{"compound": "CuAgNiCo", "space_group": "No. 25", "system": "+0.5% uniaxial strain along [001]", "method": "PBEsol", "uniaxial stress, positive in tension [GPa]": 0.811}
{"compound": "RbIBr₂", "space_group": "No. 166", "system": "-1.2% uniaxial strain along [0001]", "method": "CHGNet 0.3.0+D3(BJ) (machine-learned potential)", "uniaxial stress, positive in tension [GPa]": 0.018}